Calculations on Rb3GdF6 in C2/m with hybrid DFT (HSE06) yield a computed E_g^dir of 7.84 eV. Calculations on Rb5InPb8 in R-3m with hybrid DFT (HSE06) yield a computed E_g^dir of 0.41 eV, a computed fundamental gap including spin–orbit effects of 0.50 eV and a computed minimum vertical band gap in the presence of SOC of 0.50 eV. With hybrid DFT (HSE06), we obtain for C8H10Cl2O4Pb2 in P21/c a computed E_g^dir of 4.94 eV, a computed fundamental gap including spin–orbit effects of 4.34 eV and a computed minimum vertical band gap in the presence of SOC of 4.34 eV. With GW (G0W0 from r2SCAN), we obtain for Ca3NiMnO6 in R-3c a computed E_g^dir of 3.84 eV, a computed fundamental gap including spin–orbit effects of 3.61 eV, an abs(E_VBM↑ − E_VBM↓) of 0.46 eV, a separation of the spin-resolved conduction band edges E_c↑ and E_c↓ of 0.13 eV, a quasiparticle residue at the top of the valence band of 0.69 and a quasiparticle residue at the bottom of the conduction band of 0.71.